Computed values

formula	symmetry	functional	result	observed
Ag3RuS8	P1	the RPA on formation and cohesion (on r²SCAN's orbitals)	cohesive energy by the RPA 3.05 eV per atom; formation energy by the RPA 0.01 eV per atom	-
Cr3GaN	P-4m2	the RPA on formation and cohesion (on r²SCAN's orbitals)	cohesive energy by the RPA 3.93 eV per atom; formation energy by the RPA -0.258 eV per atom	-
YPd2O4	I41/a	the RPA on formation and cohesion (on r²SCAN's orbitals)	cohesive energy by the RPA 4.82 eV per atom; formation energy by the RPA -1.79 eV per atom	-
powellite (calcium molybdate)	-	the RPA on formation and cohesion (on r²SCAN's orbitals)	cohesive energy by the RPA 5.58 eV per atom; formation energy by the RPA -2.63 eV per atom	formation enthalpy = -1541.4 kJ/mol (single crystal, 298 K)
β-HfB2O5	-	the RPA on formation and cohesion (on r²SCAN's orbitals)	cohesive energy by the RPA 6.78 eV per atom; formation energy by the RPA -3.06 eV per atom	-
Sc3Tl4	R-3	the RPA on formation and cohesion (on r²SCAN's orbitals)	cohesive energy by the RPA 3.15 eV per atom; formation energy by the RPA -0.20 eV per atom	-
HfSiS	P4/nmm	the RPA on formation and cohesion (on r²SCAN's orbitals)	cohesive energy by the RPA 5.73 eV per atom; formation energy by the RPA -1.21 eV per atom	-
Pd7In5	P2/m	the RPA on formation and cohesion (on r²SCAN's orbitals)	cohesive energy by the RPA 3.71 eV per atom	-